Computed values

[r2SCAN meta-GGA] tetragonal Ga₃AgSc₄ (No. 123): volume of the conventional unit cell = 152.2 Å³, number of atoms in the cell = 8, volume per atom = 19.02 Å³
[optB88-vdW] orthorhombic cesium cyanide (CsCN) (No. 59): volume of the conventional unit cell (Z = 2) = 182.1 Å³
[r2SCAN meta-GGA] tetragonal Ge₃Si (No. 115): volume of the conventional unit cell = 88.12 Å³, number of atoms in the cell = 4
[MACE-MPA-0 (machine-learned potential)] orthorhombic silver indium selenide (AgInSe₂) (No. 40): volume of the conventional unit cell (32 atoms) = 933.0 Å³, volume per atom = 29.16 Å³
[DFT (PBEsol)] TaNbCN (Pmm2): volume of the conventional unit cell = 43.79 Å³, number of formula units Z = 1
[DFT (PBEsol)] Rb2ICl (P4/mmm): volume of the conventional unit cell = 171.1 Å³, number of atoms in the cell = 4, volume per atom = 42.76 Å³
[r2SCAN meta-GGA] orthorhombic In₃GaN₄ (No. 31): volume of the conventional unit cell (16 atoms) = 230.7 Å³
[r2SCAN meta-GGA] trigonal Sn₆Au₃Pd (No. 156): volume of the conventional unit cell (10 atoms) = 236.5 Å³